{"formula": "V3MoO6", "sg": "R3", "xc": "r²SCAN+U+rVV10", "lowest optic-mode frequency ω_opt,min [1/cm]": 207}